DFT results

r2SCAN meta-GGA predicts that tetragonal Rb3K2Fe3O6 (I-42d) (remark: another spin order may be lower) has a total magnetization per formula unit of 3.00 Bohr magnetons. r2SCAN+rVV10 gives monoclinic TiS3 (titanium trisulfide) (P21/m) a total magnetization per formula unit of 0.00 Bohr magnetons.